DFT results

compound, space group, experiment, theory, result
Cu1 La2 Rh1, "Amm2, no. 38", -, DFT-r2SCAN, shear modulus 16.2 GPa; Young's modulus 45.0 GPa; Poisson ratio 0.39; density 7.62 g/cm³; hydrostatic bulk modulus 67.3 GPa; universal anisotropy index 0.93
Ge1 S4 Sc5, "I4/m, no. 87", -, DFT-r2SCAN, shear modulus 63 GPa; Young's modulus 156 GPa
V2ReMn, P4/mmm, -, DFT-r2SCAN, shear modulus 110 GPa; Young's modulus 267 GPa
Ba2 Fe2 O13 Ti4, "C2/m, no. 12", -, r²SCAN+U, shear modulus 68.3 GPa; Young's modulus 177 GPa; Poisson ratio 0.29; density 4.85 g/cm³; hydrostatic bulk modulus 138 GPa; universal anisotropy index 0.48
Pd6 Sn1 Zr1, "P4/mmm, no. 123", -, DFT-r2SCAN, shear modulus 73.3 GPa; Young's modulus 193 GPa; Poisson ratio 0.32; density 11 g/cm³; hydrostatic bulk modulus 174 GPa; universal anisotropy index 0.26
Ni2GaSi3, C2221, -, DFT-r2SCAN, shear modulus 101 GPa; Young's modulus 251 GPa; Poisson ratio 0.25; density 5.78 g/cm³; hydrostatic bulk modulus 164 GPa; universal anisotropy index 0.02
Ru3 Ta1, "P6₃/mmc, no. 194", -, DFT-r2SCAN, shear modulus 92.5 GPa; Young's modulus 251 GPa; Poisson ratio 0.36; density 13.8 g/cm³; hydrostatic bulk modulus 296 GPa; universal anisotropy index 0.46
Bi1 Fe1 O1 Te2, "P1, no. 1", -, DFT-r2SCAN, shear modulus 16.9 GPa; Young's modulus 42.5 GPa; Poisson ratio 0.26; density 7.67 g/cm³; hydrostatic bulk modulus 24.5 GPa; universal anisotropy index 2.1
9R-BaIrO₃, "R3̄m, no. 166", "BaIrO3 (5H, C2/m): density 9.08 g/cm³ (crystallographic density)", DFT-r2SCAN, shear modulus 41.2 GPa; Young's modulus 111 GPa; Poisson ratio 0.35; density 8.94 g/cm³; hydrostatic bulk modulus 119 GPa; universal anisotropy index 0.47
La2YNi9, R-3m, -, DFT-r2SCAN, shear modulus 46.1 GPa; Young's modulus 124 GPa; Poisson ratio 0.34; density 8.41 g/cm³; hydrostatic bulk modulus 128 GPa; universal anisotropy index 0.16
GdCo4B, P6/mmm, -, DFT-r2SCAN, shear modulus 73.7 GPa; Young's modulus 192 GPa; Poisson ratio 0.30; density 8.99 g/cm³; hydrostatic bulk modulus 159 GPa; universal anisotropy index 0.10
B1 Re2, "C2/m, no. 12", -, DFT-r2SCAN, shear modulus 216 GPa; Young's modulus 546 GPa
Sr3Pd6Sn2, Im-3m, -, DFT-r2SCAN, shear modulus 30.2 GPa; Young's modulus 78.4 GPa; Poisson ratio 0.30; density 7.61 g/cm³; hydrostatic bulk modulus 64.9 GPa; universal anisotropy index 0.30
HfIr4Al3, P4/mmm, -, DFT-r2SCAN, shear modulus 115 GPa; Young's modulus 298 GPa; Poisson ratio 0.29; density 14.7 g/cm³; hydrostatic bulk modulus 241 GPa; universal anisotropy index 0.33
H1 O5 Pb1 V1 Zn1, "Pnma, no. 62", "density 6.2 g/cm³ (descloizite, from specific gravity)", DFT-r2SCAN, shear modulus 37.9 GPa; Young's modulus 99.4 GPa; Poisson ratio 0.31; density 6.21 g/cm³; hydrostatic bulk modulus 85.7 GPa; universal anisotropy index 0.26
ScNbGe, P4/nmm, -, DFT-r2SCAN, shear modulus 43.9 GPa; Young's modulus 117 GPa; Poisson ratio 0.34; density 6.13 g/cm³; hydrostatic bulk modulus 120 GPa; universal anisotropy index 11